1. Mg2Ga2Te2S3 (space group P-3m1): GLLB-SC calculated offset of the lowest direct bandgap above the fundamental bandgap with the GLLB-SC functional 0.79 eV